DFT results

| crystal | method | remark | valence offset (film less substrate) [eV] | conduction offset (film less substrate) [eV] |
|---|---|---|---|---|
| Cmcm La3TaO7(001) on Pm-3m SrTiO3(110) | r2SCAN+rVV10 with HSE06 band edges | - | -0.287 | 1.31 |
| ZnGeAs2(110) (I-42d) on top of CdSnP2(110) (I-42d) | HSE06 | not checked against measurements | 0.41 | 0.25 |
| I-42d CaGeN2(001) on Fm-3m KF(100) | r2SCAN+rVV10 with HSE06 band edges | - | 3.95 | -0.439 |
| BaSiO3(001) (P212121) on top of KHoS2(10-14) (R-3m) | r2SCAN+rVV10 with HSE06 band edges | 4f levels left out | -1.91 | 1.37 |
| BaZrO3(110) (Pm-3m) on top of TiO2(110) (P42/mnm), lattice match 2 | r2SCAN+rVV10 with HSE06 band edges | - | -0.174 | 1.13 |
| Si3Ge(110) (P-4m2) [diamond structure (100)] on top of LaCuOSe(102) (P4/nmm) | r2SCAN+rVV10 with HSE06 band edges | - | 0.87 | -0.93 |
| F-43m AlSb(110) on P-4m2 CdZnTe2(100) [zincblende (110)], fit 2 | HSE06 | not checked against measurements | 0.36 | 0.38 |
| R3m MoS2(0001) on Pmc21 AlInN2(010) [wurtzite (10-10)] | r2SCAN+rVV10 with HSE06 band edges | - | 0.13 | -0.97 |